Computed values

We ran PBEsol+D3 on Rb2CaZnF6 (Fm-3m) and found that its unit cell volume (Z = 4) is 615.1 Å³.